Computed values

| Compound | Space group | Case | Theory | Remark | Result |
|---|---|---|---|---|---|
| CH3NH3SnI3 | Pm, #6 | - | r2SCAN shifted to the HSE06 gap + SOC | - | calculated offset of the absorption onset above the band gap 0.01 eV; lowest photon energy with direct absorption coefficient α_dir ≥ 10 μm⁻¹ 1.61 eV; 589 nm absorption coefficient due to k-conserving transitions 23 per μm; ideal PCE at 0.5 μm absorber thickness (direct transitions only) 11.8 % |
| Y4AuAsTe2 | P2/m, #10 | - | r2SCAN+rVV10 | - | L* value 58; CIELAB red-green coordinate a* -1; CIELAB yellow-blue coordinate b* -10; chroma C* 10 |
| NdAu2Al2 | P4/nmm, #129 | - | DFT-r2SCAN | - | stiffness matrix element C11 172 GPa; stiffness matrix element C12 60.3 GPa; stiffness matrix element C13 89.7 GPa; stiffness matrix element C33 157 GPa; stiffness matrix element C44 50.6 GPa; stiffness matrix element C66 34.1 GPa |
| WAu3 | P6_3/mmc, #194 | - | rev-vdW-DF2 | - | average DOS within approximately ±0.2 eV of the Fermi level 0.907 states/eV per atom |
| Na4CoO4 | P-1 | (10-1) surface, ending in Na over NaO | r2SCAN+U | - | calculated band gap energy at the crystal face 1.95 eV |
| Cs2Au2SnS4 | Fddd, #70 | - | r2SCAN+rVV10 | - | shear modulus 8.9 GPa; modulus of elasticity in tension 23.1 GPa; Poisson ratio (ν) 0.30; volumetric mass density 5.66 g/cm^3; bulk modulus B 18.9 GPa; universal anisotropic index 1.2 |
| Na3PaO4 | Fmmm, #69 | - | DFT-r2SCAN | - | stiffness matrix element C44 49.7 GPa; stiffness matrix element C55 50.4 GPa; stiffness matrix element C66 48.7 GPa |
| CuAuSe4 | P2_1/m, #11 | negative charge carriers (e⁻) | r2SCAN + SOC | The undoped crystal's own electrons and holes change the coefficient by 10 μV/K or more up to 10¹⁸ per cm³ at 300 K, up to 10¹⁹ at 600 K and up to 10²⁰ at 900 K, and the second set's often at heavier doping and lower temperature too. Those values hang on the gap, and on giving electrons and holes the same relaxation time. r2SCAN usually makes a gap too narrow. HSE06 gives these bands a gap of 0.52 eV | maximum power factor per unit relaxation time (PF/τ) for Seebeck magnitudes ≥ 100 μV/K at 600 K 11 ×10¹⁰ W/(m K² s); maximum power factor per unit relaxation time (PF/τ) for Seebeck magnitudes ≥ 100 μV/K at 900 K 24 ×10¹⁰ W/(m K² s) |
| CsNa2ScP2O8 | P-3m1, #164 | - | r2SCAN+D3(BJ)-ATM | - | CBM effective mass 1.13 mₑ |
| Rb3CrPu2Se6 | C2/m, #12 | - | r2SCAN+rVV10 | - | me*[010] 1.7 mₑ; me*[100] 1.9 mₑ; me* (⊥ ab) 9.2 mₑ |
| Mg(IO3)2·4H2O | P2_1/c, #14 | - | DFT-HSE06 | - | calculated direct band gap 5.77 eV; calculated band gap including spin-orbit coupling 5.61 eV; calculated SOC-corrected minimum direct gap 5.69 eV |
| GdRu2CP | Cmcm, #63 | - | DFT-HSE06 | - | calculated band-gap energy 0.00 eV |